When Ga₅P₂As₂Sb (space group No. 44) is calculated with r²SCAN, the calculated E_g (direct) is 0.807 eV.